Simulation summary

- MnVF4 (No. 14): r2SCAN+U unit cell volume (Z = 2) 154.3 Å³
- B3 AlP: PBEsol unit cell volume 163.7 Å³, number of formula units Z 4